Computed values

rhombohedral ZnCdO2 (space group R3m, no. 160)
functional: DFT (PBEsol)
volume of the unit cell (hexagonal axes, 12 atoms): 165.6 Å³